| Compound | Symmetry | Theory | Result |
|---|---|---|---|
| Cd3InNS3 | Cm, no. 8 | r2SCAN+rVV10 | cell volume (16 atoms) 358.2 Å³; volume per atom 22.39 Å³ |
| CuAgSn | R-3m, no. 166 | r2SCAN meta-GGA | volume of the unit cell (hexagonal axes) 347.0 Å³; number of formula units Z 6 |
| YTi4N5 | I4/m, no. 87 | r2SCAN meta-GGA | unit-cell volume (Z = 2) 209.6 Å³; volume per atom 10.48 Å³ |
| CGeSi8 | R3m | r2SCAN meta-GGA | volume of the conventional unit cell (hexagonal axes, 30 atoms) 552.9 Å³; volume per atom 18.43 Å³ |
| VNi | P4/mmm | DFT-LDA | volume of the unit cell 22.13 Å³; number of formula units Z 1 |
| zirconium germanate | P21/c, no. 14 | SevenNet-l3i5 (machine-learned potential) | unit cell volume 137.2 Å³; number of formula units Z 2 |
| Pb2CoZnS4 | P4/mmm, no. 123 | DFT (PBEsol) | volume of the conventional unit cell 192.3 Å³; number of formula units Z 1; volume per atom 24.04 Å³ |
| CdTlF6 | P-1, no. 2 | BEEF-vdW | unit cell volume (Z = 1) 135.5 Å³ |
| UTc2Ni | P4/mmm, no. 123 | r2SCAN meta-GGA | conventional cell volume 60.28 Å³; number of formula units Z 1; volume per atom 15.07 Å³ |
| LiScGeS4 | Cmcm, no. 63 | r2SCAN+rVV10 | cell volume 574.0 Å³; number of atoms in the cell 28 |
| InGa2Sn | Cmcm | r2SCAN meta-GGA | volume of the conventional unit cell 367.8 Å³; number of atoms in the cell 16; volume per atom 22.99 Å³ |
| α-lead dioxide | Pbcn, no. 60 | optB88-vdW | volume of the unit cell (Z = 4) 170.2 Å³ |
| TaPtSi | Pnma | MS-B86bl | unit cell volume (12 atoms) 179.6 Å³; volume per atom 14.96 Å³ |
| hexagonal cadmium telluride | - | PET-MAD-S 1.6 (machine-learned potential) | unit cell volume 140.9 Å³; number of atoms in the cell 4 |
| MnFe2CoNi8 | C2/m | MEAM (force field) | unit cell volume (24 atoms) 270.2 Å³ |
| LaFe2Al10 | Cmcm, no. 63 | DFT (PBE) | volume of the unit cell 836.2 Å³; number of atoms in the cell 52 |
| Li2GeSeTe | P21/m | SevenNet-0 (machine-learned potential) | conventional cell volume 233.7 Å³; number of atoms in the cell 10 |
| Mg2Cd4SeSTe4 | Cm | r2SCAN meta-GGA | conventional cell volume 758.8 Å³; number of atoms in the cell 24 |
| Hf2CN | R3m, no. 160 | r2SCAN meta-GGA | volume of the conventional unit cell (hexagonal axes, 12 atoms) 182.0 Å³ |
| Cu2ZnIn2Se4S | Cm, no. 8 | r2SCAN meta-GGA | cell volume 469.9 Å³; number of atoms in the cell 20 |
| VCuAl2 | P4/mmm | r2SCAN meta-GGA | unit cell volume 53.70 Å³; number of formula units Z 1 |
| RbKAg2(NO3)2F2 | Imm2, no. 44 | r2SCAN meta-GGA | cell volume V 439.6 Å³; number of atoms in the cell 28 |
| Cs2GeF6 | Fm-3m | DFT (PBE) | unit-cell volume 773.4 Å³; number of atoms in the cell 36 |
| La6IrTe2 | P-62m, no. 189 | r2SCAN+rVV10 | conventional cell volume (9 atoms) 273.8 Å³ |